DFT results

1. BaHg3Pb3 (R3m): r2SCAN unit-cell volume (hexagonal axes, Z = 3) 657.7 Å³